DFT results

## Pb4Si4Ge5C3 (space group Imm2)
vdW-DF2 results
remark: doubtful: it relaxed to a cell whose proportions differ from the given one's by over 8%
volume of the unit cell: 800.7 Å³
number of formula units Z: 2